Simulation summary

With r²SCAN+rVV10, we obtain for Sc2TeSe2 (Fddd) a unit cell volume (Z = 16) of 2075 Å³.
With DFT-r2SCAN, we obtain for SnZr3Ba4O12 (P4/mmm) a unit cell volume of 293.7 Å³, a number of atoms in the cell of 20 and a volume per atom of 14.68 Å³.
With PET-OMat-S (machine-learned potential), we obtain for HfIrCoIn (F-43m) a unit cell volume (Z = 4) of 263.3 Å³ and a volume per atom of 16.45 Å³.
With MACE-MPA-0 (machine-learned potential), we obtain for Li2Sr6SbAsO12 (R-3) a unit cell volume (hexagonal axes, 66 atoms) of 928.9 Å³.
Calculations on Sn5GaMg4 (P4/mmm) with SevenNet-0 (machine-learned potential) yield a unit cell volume (10 atoms) of 240.6 Å³.
With PET-MAD-S 1.6 (machine-learned potential), we obtain for strontium titanate (Imma) a unit cell volume of 238.1 Å³ and a number of atoms in the cell of 20.
With PET-MAD-S 1.6 (machine-learned potential), we obtain for gold(III) phosphate (I-4) a unit cell volume of 148.4 Å³ and a number of atoms in the cell of 12.
Calculations on barium platinate (P63/mmc) with DFT-HSE06 yield a unit cell volume of 152.8 Å³ and a number of atoms in the cell of 10.
With DFT-r2SCAN, we obtain for barium pernitride (Pbcn) a unit cell volume of 239.9 Å³, a number of formula units Z of 4 and a volume per atom of 19.99 Å³.
With DFT-r2SCAN, we obtain for Cu4RbS3 (P4/mmm) a unit cell volume (8 atoms) of 143.7 Å³.
With r²SCAN+rVV10, we obtain for Pt4Mg3In5 (P-43m) a unit cell volume of 252.2 Å³ and a number of atoms in the cell of 12.
With DFT-r2SCAN, we obtain for Ga3V4Nb (Im-3m) a unit cell volume of 238.7 Å³, a number of atoms in the cell of 16 and a volume per atom of 14.92 Å³.